DFT results

HSE06 run on Ca2(O2)Cl2 (P-3m1) finished: calculated smallest direct gap = 5.60 eV